DFT results

With r²SCAN+rVV10, we obtain for a-La₀.₅₂Al₀.₄₈O₀.₉₃N₀.₃₈ (remark: a learned potential made the glass) a ⟨Z*⟩ of Al of 2.54 e, a ⟨Z*⟩ of La of 3.97 e, a ⟨Z*⟩ of N of -2.80 e and a ⟨Z*⟩ of O of -2.40 e.

Calculations on a-B₀.₆₃Al₀.₃₇O₁.₀₁₈N₀.₃₂₁ with r²SCAN+rVV10 (remark: a learned potential made the glass) yield a ⟨Z*⟩ of Al of 2.79 e, a ⟨Z*⟩ of B of 2.14 e, a ⟨Z*⟩ of N of -1.97 e and a ⟨Z*⟩ of O of -1.72 e.

Calculations on amorphous In38Al29Sn17Ga16 oxide with r²SCAN+rVV10 (remark: a learned potential made the glass) yield a ⟨Z*⟩ of Al of 2.87 e, a ⟨Z*⟩ of Ga of 2.96 e, a ⟨Z*⟩ of In of 3.26 e, a ⟨Z*⟩ of O of -2.03 e and a ⟨Z*⟩ of Sn of 3.99 e.

Calculations on a-(SiO₂)₀.₈₈₃(Al₂O₃)₀.₁₁₇ with r²SCAN+rVV10 (remark: a learned potential made the glass) yield a ⟨Z*⟩ of Al of 2.64 e, a ⟨Z*⟩ of O of -1.62 e and a ⟨Z*⟩ of Si of 3.20 e.

With r²SCAN+rVV10, we obtain for amorphous Si34Ge26Te40 (remark: a learned potential made the glass) a ⟨Z*⟩ of Ge of 1.08 e, a ⟨Z*⟩ of Si of 0.80 e and a ⟨Z*⟩ of Te of -1.32 e.

Calculations on a-(ZnO)₀.₅₇₈(Ga₂O₃)₀.₁₅₆(SiO₂)₀.₁₉₇(GeO₂)₀.₀₆₉ with r²SCAN+rVV10 (remark: a learned potential made the glass) yield a ⟨Z*⟩ of Ga of 2.90 e, a ⟨Z*⟩ of Ge of 3.33 e, a ⟨Z*⟩ of O of -1.90 e, a ⟨Z*⟩ of Si of 3.18 e and a ⟨Z*⟩ of Zn of 2.11 e.

Calculations on a-Zr₀.₆₄Y₀.₃₆O₁.₃₂₄N₀.₃₃₁ with r²SCAN+rVV10 (remark: a learned potential made the glass) yield a ⟨Z*⟩ of N of -3.21 e, a ⟨Z*⟩ of O of -2.62 e, a ⟨Z*⟩ of Y of 3.88 e and a ⟨Z*⟩ of Zr of 4.89 e.

With r²SCAN+rVV10, we obtain for amorphous Si91B9 oxide (remark: a learned potential made the glass; the cells have voids) a ⟨Z*⟩ of B of 2.17 e, a ⟨Z*⟩ of O of -1.60 e and a ⟨Z*⟩ of Si of 3.22 e.

Calculations on a-(HfO₂)₀.₅₄₃(ZrO₂)₀.₃₀₉(Lu₂O₃)₀.₀₆₄(TiO₂)₀.₀₈₅ with r²SCAN+rVV10 (remark: a learned potential made the glass) yield a ⟨Z*⟩ of Hf of 5.03 e, a ⟨Z*⟩ of Lu of 3.82 e, a ⟨Z*⟩ of O of -2.51 e, a ⟨Z*⟩ of Ti of 4.57 e and a ⟨Z*⟩ of Zr of 5.07 e.

Calculations on a-(HfO₂)₀.₇₂(SrO)₀.₂₈ with r²SCAN+rVV10 (remark: a learned potential made the glass) yield a ⟨Z*⟩ of Hf of 4.70 e, a ⟨Z*⟩ of O of -2.39 e and a ⟨Z*⟩ of Sr of 2.60 e.

Calculations on a-As₂₁S₇₉ (at.%) with r²SCAN+rVV10 (remark: a learned potential made the glass) yield a ⟨Z*⟩ of As of 1.68 e and a ⟨Z*⟩ of S of -0.46 e.